Calculated properties

monoclinic La6Bi2As3Te in C2/m; r²SCAN+rVV10; volume of the unit cell (24 atoms): 774.5 Å³
tetragonal Mo2Si in I4/mcm; revTPSS; conventional cell volume: 171.4 Å³; number of formula units Z: 4; volume per atom: 14.28 Å³
tetragonal ReIr2B2 in I4/mmm; LDA; volume of the conventional unit cell (Z = 2): 109.7 Å³
W2S3Se in Pmc21; MACE-MPA-0+D3(BJ) (machine-learned potential); cell volume: 221.6 Å³; number of formula units Z: 2
rhombohedral InGa4N2Sb3 in R3m; PBEsol; unit cell volume (hexagonal axes): 662.1 Å³; number of formula units Z: 3
orthorhombic Rb2CuCl4 in Cmce; vdW-DF3-opt2; cell volume (28 atoms): 765.0 Å³
TaNbC2 in C2/m; r²SCAN; cell volume V: 178.9 Å³; number of atoms in the cell: 16; volume per atom: 11.18 Å³
Sr4Sc4In3Ga in I4mm; optPBE-vdW; unit-cell volume: 755.2 Å³; number of atoms in the cell: 24
SrIrO6I in P312; PBEsol; cell volume: 128.8 Å³; number of formula units Z: 1
orthorhombic K3AgO2 in Ibam; SevenNet-l3i5 (machine-learned potential); cell volume V (24 atoms): 515.6 Å³; volume per atom: 21.48 Å³
9R-BaRuO3; r²SCAN+SOC; volume of the conventional unit cell (hexagonal axes): 617.6 Å³; number of atoms in the cell: 45
Cs3OCl in Pnma; r²SCAN+rVV10; unit cell volume: 665.0 Å³; number of formula units Z: 4; volume per atom: 33.25 Å³
L12 LuPt3; PBEsol; volume of the unit cell (Z = 1): 64.59 Å³
orthorhombic RhPd7Se in Amm2; PBE; unit cell volume (Z = 2): 285.8 Å³
rhombohedral (H3O)CoF3 in R3c; r²SCAN; volume of the conventional unit cell (hexagonal axes, Z = 6): 392.6 Å³; volume per atom: 8.180 Å³
orthorhombic PtCu3Al8 in C222; PBEsol; unit cell volume: 357.7 Å³; number of atoms in the cell: 24